We ran r2SCAN+rVV10 on TlAgCa2Cl6 (R3) and found that its conventional cell volume (hexagonal axes) is 820.2 Å³ and its number of atoms in the cell is 30. We ran rVV10 on Zr2SeTe3 (#156) and found that its conventional cell volume (12 atoms) is 363.8 Å³ and its volume per atom is 30.32 Å³. When AlGeBi (#6) is calculated with r2SCAN+rVV10, the volume of the unit cell is 1815 Å³ and the number of atoms in the cell is 72. When EuLi2SiSe4 (#121) is calculated with DFT (r2SCAN), the unit cell volume is 371.8 Å³ and the number of formula units Z is 2. We ran PET-OMat-S (machine-learned potential) on Ga2IrLa (#63) and found that its volume of the unit cell is 339.7 Å³ and its number of atoms in the cell is 16. When HgAg2GeTe4 (#121) is calculated with DFT (LDA), the volume of the unit cell (16 atoms) is 485.9 Å³. We ran r2SCAN+rVV10 on Ac2LaNa3Te6 (#12) and found that its cell volume V is 854.4 Å³ and its number of formula units Z is 2. We ran DFT (LDA) on PtTeSe (#156) and found that its unit cell volume (3 atoms) is 64.33 Å³. When ZnPb2S3 (#12) is calculated with AM05, the conventional cell volume is 275.8 Å³ and the number of formula units Z is 2. When Co5CuAl4 (P4/mmm) is calculated with rVV10, the cell volume V (10 atoms) is 116.5 Å³. When BaZnAsF (P4/nmm) is calculated with DFT (PBEsol), the volume of the unit cell (Z = 2) is 165.5 Å³ and the volume per atom is 20.68 Å³. We ran BEEF-vdW on Sc5Pb3 (P63/mcm) and found that its cell volume V is 397.3 Å³ and its number of formula units Z is 2. When potassium nitrate (#155) is calculated with DFT (LDA), the unit cell volume (hexagonal axes, 15 atoms) is 233.7 Å³ and the volume per atom is 15.58 Å³. When Sc2Au2C (R-3m) is calculated with DFT (r2SCAN), the unit cell volume (hexagonal axes, Z = 3) is 257.3 Å³. We ran DFT (r2SCAN) on Ag2Sc2Ba2SeS5 (#8) and found that its volume of the unit cell is 566.2 Å³ and its number of atoms in the cell is 24. We ran PET-OMAD-S (machine-learned potential) on Zn2In2MgSr (#164) and found that its volume of the conventional unit cell is 138.1 Å³ and its number of formula units Z is 1. When GaIn2AlPAs3 (#8) is calculated with DFT (PBEsol), the volume of the unit cell (32 atoms) is 791.3 Å³. When Pd3Al (Fm-3m) is calculated with MEAM (force field), the unit cell volume is 219.2 Å³ and the number of atoms in the cell is 16. We ran DFT (r2SCAN) on Mn4Nb2Si5 (#72) and found that its unit cell volume (44 atoms) is 582.6 Å³. When Y4PS3 (Pm-3m) is calculated with DFT (r2SCAN), the unit-cell volume (8 atoms) is 172.2 Å³. When Tl2BePd6 (#225) is calculated with DFT (r2SCAN), the unit cell volume is 572.0 Å³ and the number of atoms in the cell is 36. We ran r2SCAN+U on NbTiO3N (#12) and found that its unit cell volume is 294.5 Å³ and its number of formula units Z is 4. We ran r2SCAN+rVV10 on Ti3CrSe6S2 (#166) and found that its volume of the conventional unit cell (hexagonal axes, Z = 3) is 756.0 Å³ and its volume per atom is 21.00 Å³. We ran DFT (PBEsol) on Zn2In3 (P-3m1) and found that its cell volume (Z = 1) is 112.1 Å³ and its volume per atom is 22.41 Å³. We ran DFT (r2SCAN) on GeSi3O8 (#5) and found that its conventional cell volume is 343.8 Å³ and its number of formula units Z is 2. We ran r2SCAN+rVV10 on Hf3Ni3As4 (I-43d) and found that its conventional cell volume is 626.4 Å³ and its number of formula units Z is 4. We ran hybrid DFT (HSE06) on Pt7AgGe2 (#8) and found that its cell volume V is 324.6 Å³ and its number of formula units Z is 2. When B2 AlSc (#221) is calculated with DFT (r2SCAN), the cell volume is 38.30 Å³ and the number of atoms in the cell is 2. We ran HSE12s on Ga2W (#63) and found that its volume of the conventional unit cell is 180.5 Å³ and its number of formula units Z is 4. We ran DFT (r2SCAN) on potassium triniobate (#11) and found that its conventional cell volume is 370.6 Å³, its number of atoms in the cell is 24 and its volume per atom is 15.44 Å³. We ran DFT (PBEsol) on GaPOS3 (#1) and found that its volume of the conventional unit cell is 123.0 Å³ and its number of atoms in the cell is 6. We ran EAM (force field) on Ni4Ag3 (I4/mmm) and found that its unit cell volume (Z = 2) is 196.2 Å³.